First-principles data

When PdPtCuAg (R3m) is calculated with r2SCAN, the first-neighbor distance r(Pd–Cu) is 2.62 Å, the first-neighbor distance r(Pt–Cu) is 2.63 Å and the NN Ag–Ag separation is 2.76 Å. We ran r2SCAN+U on SrNiF5 (C2/c) and found that its first-neighbor distance r(Ni–F) is 1.78 Å and its first-neighbor distance r(Sr–F) is 2.39 Å. When Sr4CeTh3P8 (R-3m) is calculated with r2SCAN+rVV10, the first-neighbor distance r(Ce–P) is 2.88 Å, the first-neighbor distance r(Th–P) is 2.91 Å and the first-neighbor distance r(Sr–P) is 3.11 Å. When Tl4La3NpS8 (R-3m) is calculated with r2SCAN+rVV10, the first-neighbor distance r(Np–S) is 2.83 Å, the first-neighbor distance r(La–S) is 2.88 Å and the first-neighbor distance r(Tl–S) is 3.24 Å.